1. monoclinic TiYSi2O7 in C2, No. 5, T = 600 K: r2SCAN+U median mean free path of heat carriers 16 nm, median group speed of heat-conducting phonon modes 3.5 km s⁻¹, median heat-carrier lifetime 3.7 ps
2. baddeleyite-type NbON, T = 300 K: r2SCAN meta-GGA median mean free path of heat carriers 52 nm, median group speed of heat-conducting phonon modes 4.1 km s⁻¹, median heat-carrier lifetime 11 ps
3. monoclinic SnCdCu2Te3Se in Cm, No. 8, T = 300 K: r2SCAN+rVV10 median mean free path of heat carriers 100 nm, median group speed of heat-conducting phonon modes 1.8 km s⁻¹, median heat-carrier lifetime 54 ps
4. bowieite (Rh2S3), T = 300 K: r2SCAN meta-GGA median mean free path of heat carriers 110 nm, median group speed of heat-conducting phonon modes 3.5 km s⁻¹, median heat-carrier lifetime 27 ps
5. cubic W7Ti in Im-3m, No. 229, T = 600 K: r2SCAN meta-GGA median mean free path of heat carriers 75 nm, median group speed of heat-conducting phonon modes 2.7 km s⁻¹, median heat-carrier lifetime 27 ps
6. Co2GeO3 in P-1, at 600 K: r2SCAN+U median mean free path of heat carriers 15 nm, median group speed of heat-conducting phonon modes 2.5 km s⁻¹, median heat-carrier lifetime 5.1 ps
7. triclinic W2CuLaO8 in P-1, No. 2, T = 300 K: r2SCAN meta-GGA median mean free path of heat carriers 28 nm, median group speed of heat-conducting phonon modes 2.2 km s⁻¹, median heat-carrier lifetime 10 ps
8. tetragonal AgLaCa2F8 in I4/mmm, No. 139, T = 300 K: r2SCAN meta-GGA median mean free path of heat carriers 18 nm, median group speed of heat-conducting phonon modes 2.4 km s⁻¹, median heat-carrier lifetime 5.9 ps
9. Cu3Au-type SnNi3, T = 300 K: r2SCAN meta-GGA median mean free path of heat carriers 13 nm, median group speed of heat-conducting phonon modes 2.5 km s⁻¹, median heat-carrier lifetime 5.0 ps
10. orthorhombic Cr2SiO4 in Fddd, No. 70, T = 600 K: r2SCAN+U median mean free path of heat carriers 17 nm, median group speed of heat-conducting phonon modes 3.5 km s⁻¹, median heat-carrier lifetime 4.2 ps
11. Li2MnSnS4 in Pc, at 300 K: r2SCAN meta-GGA median mean free path of heat carriers 96 nm, median group speed of heat-conducting phonon modes 2.1 km s⁻¹, median heat-carrier lifetime 40 ps
12. trigonal AlSrGeH in P3m1, No. 156, T = 300 K: r2SCAN meta-GGA median mean free path of heat carriers 40 nm, median group speed of heat-conducting phonon modes 2.5 km s⁻¹, median heat-carrier lifetime 15 ps
13. orthorhombic EuLi2K5F10 in Pnma, No. 62, T = 300 K: r2SCAN meta-GGA median mean free path of heat carriers 7.1 nm, median group speed of heat-conducting phonon modes 2.2 km s⁻¹, median heat-carrier lifetime 3.2 ps
14. Ca8PtN4 in F-43m, at 300 K: r2SCAN meta-GGA median mean free path of heat carriers 3.9 nm, median group speed of heat-conducting phonon modes 1.7 km s⁻¹, median heat-carrier lifetime 1.9 ps
15. tetragonal TiCu4S4 in I-42m, No. 121, T = 300 K: r2SCAN meta-GGA median mean free path of heat carriers 73 nm, median group speed of heat-conducting phonon modes 2.6 km s⁻¹, median heat-carrier lifetime 19 ps
16. triclinic InSe3 in P1, No. 1, T = 600 K: r2SCAN+rVV10 median mean free path of heat carriers 6.7 nm, median group speed of heat-conducting phonon modes 1.5 km s⁻¹, median heat-carrier lifetime 3.9 ps